DFT results

When tetragonal vanadium ruthenium silicide VRu₄Si₃ (space group P4/mmm) is calculated with BEEF-vdW (remark: other calculations of this phase find no net moment), the net moment per formula unit is 0.98 μB.

When tetragonal dicalcium manganate (Ca₂MnO₄) (space group I4/mmm) is calculated with r2SCAN+U, the net moment per formula unit is 0.00 μB.

We ran r2SCAN+rVV10 on tetragonal LiAlGe₂As₄ (space group I4̄) and found that its net moment per formula unit is 0.00 μB.

When orthorhombic potassium indium antimonide K₂InSb (space group Cmcm) is calculated with r2SCAN meta-GGA, the net moment per formula unit is 0.00 μB.

When 2H-VSe2 (space group P63/mmc) is calculated with DFT-LDA, the net moment per formula unit is 0.47 μB.

When orthorhombic cerium nickel carbide CeNiC₂ (space group Amm2) is calculated with HSEsol, the net moment per formula unit is 1.22 μB.

We ran DFT (PBE) on NaMnP (space group P4/nmm) and found that its net moment per formula unit is 0.00 μB.

When ZnGaAsI (space group P-3m1) is calculated with r2SCAN+rVV10, the net moment per formula unit is 0.00 μB.

When trigonal Cu₂GeTeI₂ (space group P3m1) is calculated with r2SCAN+rVV10, the net moment per formula unit is 0.00 μB.

We ran DFT (PBE) on GdScCu4 (space group Pmma) and found that its net moment per formula unit is 0.00 μB.

We ran r2SCAN meta-GGA on cubic tricesium antimonide (Cs₃Sb) (space group Pm3̄m) and found that its net moment per formula unit is 0.00 μB.

We ran DFT (PBEsol) on trigonal titanium vanadium carbide TiV₂C₃ (space group P3̄m1) and found that its net moment per formula unit is 0.00 μB.